Simulation summary

Crystal	Space group	Functional	Remark	Result
trigonal BaGeIrO6	P312, #149	SevenNet-l3i5 (machine-learned potential)	-	conventional cell volume 134.7 Å³; number of formula units Z 1
orthorhombic CoNiRhRu	Cmm2, #35	r²SCAN	doubtful	conventional cell volume (8 atoms) 103.2 Å³
hexagonal silicon pyrophosphate (SiP2O7)	P63/m, #176	PBEsol	-	conventional cell volume (Z = 2) 234.4 Å³; volume per atom 11.72 Å³
tetragonal copper aluminum ditelluride (CuAlTe2)	I-42d, #122	LAK	-	conventional cell volume 461.3 Å³; number of formula units Z 4
TiAg	Pm-3m	r²SCAN	-	conventional cell volume (2 atoms) 34.93 Å³; volume per atom 17.47 Å³
rhombohedral As2Cu3K2Rb	R-3m, #166	HSE06	-	conventional cell volume (hexagonal axes, Z = 3) 623.1 Å³
Pb2SeTe	P4/nmm	PBEsol	-	conventional cell volume 247.9 Å³; number of formula units Z 2; volume per atom 30.99 Å³
LaBr2Cl	P21/m	r2SCAN+rVV10	-	conventional cell volume 233.8 Å³; number of formula units Z 2